Simulation summary

1. PaScGe₂O₈ (I4̄m2, No. 119): r2SCAN shifted to the HSE06 gap + spin-orbit coupling long-wavelength limit of the optical refractive index n∞ 1.96, high-frequency dielectric constant 3.82, refractive index at 589 nm 1.99, double refraction at long wavelengths 0.062, Δn at 589 nm 0.065, νd 35
2. ordered HgGe₀.₅Si₀.₅P₂ (I4̄, No. 82), temperature: 300: Boltzmann equation in PBEsol mean κL at 300 K (BTE, PBEsol) 3.07 W/(m K), lattice thermal conductivity along the least conductive direction at 300 K (BTE, PBEsol) 2.65 W/(m K), lattice thermal conductivity anisotropy κ_max/κ_min at 300 K (PBEsol, BTE) 1.23, average fractional linewidth Γ/ω at T = 300 K from the phonon BTE with PBEsol force constants 1.06 %, coherence fraction κC/κL at 300 K (PBEsol, BTE) 1.77 %
3. AlWMn₂ (Fm3̄m, No. 225): r2SCAN perceptual lightness L* 74, redness (a*) 4, CIELAB b* -2, CIELAB chroma C* 5
4. Zr2PtSe3STe2 (Cm): HSE06+D3(BJ) calculated band gap Eg 0.70 eV
5. ordered Sr₂Ir₂GaSn₀.₅Ge₀.₅ (I4mm, No. 107): PET-OMAD-S (machine-learned potential) cell volume per atom 23.3 Å^3/atom
6. SnHf (P2₁3, No. 198), (110) surface, top layer Sn, then SnHf: r2SCAN perpendicular relaxation of the outermost tin atoms away from the slab's central plane 0.02 Å
7. In3GaSe3S (Cm): LDA (remark: doubtful: it includes the strain energy of another functional's geometry) E_f -0.54 eV per atom
8. AuPd₂La (Pmma, No. 51): r2SCAN cell volume per atom 20.6 Å^3/atom
9. KTlZnCl4 (P21/m): r2SCAN+rVV10 electron effective mass 0.78 m₀
10. Al₂GaAu₇ (C2/c, No. 15): r2SCAN 5d orbital population per Au atom (occupied states) 9.7, occupied Au 5d band center relative to the Fermi level -5.03 eV, 4s orbital population per Ga atom (occupied states) 1.3, occupied Ga 4s band center relative to the Fermi level -7.27 eV, 4p orbital population per Ga atom (occupied states) 2.5, occupied Ga 4p band center relative to the Fermi level -4.39 eV
11. CuIrSc (Cmcm, No. 63): PET-OMAD-S (machine-learned potential) cell volume per atom 15.6 Å^3/atom
12. ordered CdSnAs₀.₅Sb₁.₅ (C2, No. 5), uniaxial strain ε = +3% along [100]: SevenNet-l3i5 (machine-learned potential) lowest zone-center optical phonon frequency (negative if imaginary) 29.79 cm⁻¹
13. IrRhCa₄ (C2/c, No. 15): r2SCAN average Bader charge of Ca 1.21 e, average Bader charge of Rh -2.02 e, average Bader charge of Ir -2.80 e
14. VNpKCl₆ (P3̄1c, No. 163): r2SCAN+U normalized first moment of the occupied V 3d projected density of states about the VBM -0.90 eV, 3p orbital population per Cl atom (occupied states) 5.5, normalized first moment of the occupied Cl 3p projected density of states about the VBM -3.42 eV
15. CoRu2Al3 (P4/mmm): r2SCAN + spin-orbit coupling orbital moment of Ru for a-axis magnetisation 0.003 μ_B, orbital moment μL of Ru for spins parallel to the c axis 0.000 μ_B
16. forsterite (Mg₂SiO₄) (Pnma, No. 62), (100) surface: r2SCAN surface IP 5.84 eV
17. SnY₃Te₂ (Immm, No. 71): r2SCAN+rVV10 elastic stiffness C44 25.3 GPa, elastic stiffness C55 66.3 GPa, elastic stiffness C66 25.5 GPa
18. gillespite II (FeBaSi₄O₁₀): r2SCAN+U electron effective mass 0.53 m₀
19. HfCrCuS₄ (Cm, No. 8), at 300 kelvin: r2SCAN cubic force at classical thermal amplitudes (% of harmonic) 19, percentage contribution of four-phonon processes to the scattering of heat-carrying phonons 10, wave-like tunneling share of κL in percent 3
20. NaIrAsO6 (P-31c): HSE06 calculated band gap Eg 1.64 eV
21. Pt₄PdLa₂As₃ (P4̄m2, No. 115): r2SCAN density of electronic states at εF 0.50 per eV per atom
22. rhombohedral NiSe: r2SCAN average Bader charge of Ni 0.44 e, average Bader charge of Se -0.44 e
23. Sc11Ge10 (I4/mmm), at 600 K: r2SCAN (remark: metallic, and in good metals electrons carry most of the heat; the lattice part leaves out scattering by electrons, so may be too high) lattice thermal conductivity along the a axis 1.3 W/(m K), κ_lat (b axis) 1.3 W/(m K), lattice thermal conductivity along the c axis 0.99 W/(m K)
24. PuCe₃Rb₄S₈ (R3̄m, No. 166): r2SCAN+rVV10 magnetization 0.20 T